Calculated properties

Formula; Symmetry; Functional; Result
SrIn2Te2Se2; Cccm; r2SCAN+rVV10; "unit cell volume 913.9 Å³; number of atoms in the cell 28"
La₂NaSSe₃Tl; Pm, #6; r2SCAN; "volume of the unit cell 240.8 Å³; number of atoms in the cell 8; volume per atom 30.10 Å³"
Mg₂Si₂Y; C2/m, #12; r2SCAN; conventional cell volume (Z = 2) 201.2 Å³
Mg₄SiSn; P4/mmm, #123; PBEsol; "conventional cell volume 139.3 Å³; number of formula units Z 1; volume per atom 23.22 Å³"
Au₄Ga₂Sc₃; Amm2, #38; r2SCAN; cell volume V (Z = 2) 330.7 Å³
CH₆N₄O₄; P2₁/c, #14; PBEsol+D3; "unit cell volume 480.2 Å³; number of atoms in the cell 60; volume per atom 8.003 Å³"
In₃Ta₅; Cmmm, #65; PET-OMAD-S (machine-learned potential); volume of the unit cell (Z = 2) 297.2 Å³
Ba₂HfOS₃; Immm, #71; AM05; "unit cell volume (14 atoms) 331.5 Å³; volume per atom 23.68 Å³"
rock-salt AsPa; -; r2SCAN; unit cell volume (Z = 4) 193.3 Å³
ordered ZnSe₀.₇₅S₀.₂₅; P4̄3m, #215; PBE; "unit cell volume 181.3 Å³; number of atoms in the cell 8; volume per atom 22.66 Å³"
CsHgRbTe; F4̄3m, #216; TM; "unit cell volume 653.4 Å³; number of formula units Z 4"
Ga₅In₂; C2/m, #12; r2SCAN; "cell volume (14 atoms) 294.8 Å³; volume per atom 21.06 Å³"
InO₄V-III; -; optB86b-vdW; "conventional cell volume (24 atoms) 327.4 Å³; volume per atom 13.64 Å³"
C₄MoTa₂V; C2/m, #12; PBEsol; volume of the conventional unit cell (16 atoms) 164.2 Å³
LaZn₅; P6/mmm, #191; optB88-vdW; "volume of the unit cell 106.3 Å³; number of formula units Z 1"
DyTm5N6; C2/m; r2SCAN; volume of the conventional unit cell (Z = 2) 331.9 Å³
La4Ag2InGa; R-3m; PET-OMat-S (machine-learned potential); "volume of the unit cell (hexagonal axes) 689.2 Å³; number of formula units Z 3"
Mo₂Ti₂V; R3̄m, #166; PET-MAD-S 1.6 (machine-learned potential); "unit cell volume (hexagonal axes, 15 atoms) 234.1 Å³; volume per atom 15.61 Å³"
Ge₃I₂S₂; C2/m, #12; r2SCAN+rVV10; "unit-cell volume 388.2 Å³; number of atoms in the cell 14; volume per atom 27.73 Å³"
Pb₃Se₄; C2/m, #12; PBEsol; "unit cell volume 412.2 Å³; number of formula units Z 2"
Al₃IrRu₄Ti₂; P4mm, #99; PBEsol; "unit-cell volume 136.2 Å³; number of formula units Z 1"
LiHo(CO3)2; R-3; r2SCAN; "volume of the unit cell (hexagonal axes, Z = 3) 316.2 Å³; volume per atom 10.54 Å³"
face-centered cubic W; -; MEAM (force field); "unit cell volume 64.56 Å³; number of atoms in the cell 4"
Ag₂O₈Sr₅; I4/mmm, #139; r2SCAN; unit cell volume (30 atoms) 449.4 Å³
Mo₃NbTa; R3m, #160; PBE; "volume of the conventional unit cell (hexagonal axes) 249.9 Å³; number of atoms in the cell 15"
As₃Ga₅P₂; R3m, #160; PBEsol; "unit cell volume (hexagonal axes) 648.5 Å³; number of formula units Z 3"
Co₂GeSi; P2₁, #4; PW91; "cell volume 93.74 Å³; number of formula units Z 2"
CrCs₂O₄; Pnma, #62; AM05; "volume of the conventional unit cell (28 atoms) 610.7 Å³; volume per atom 21.81 Å³"
C₂PbSn; P3m1, #156; PET-MAD-S 1.6 (machine-learned potential); "volume of the conventional unit cell 138.0 Å³; number of formula units Z 2"
AuBaIn; P6̄m2, #187; r2SCAN; "unit cell volume 93.69 Å³; number of formula units Z 1; volume per atom 31.23 Å³"
AlIn₂LuS₂Se₄; P1, #1; PBEsol; "volume of the conventional unit cell 231.2 Å³; number of formula units Z 1"
hexagonal B₂Ti; -; WC; "unit-cell volume 25.38 Å³; number of formula units Z 1"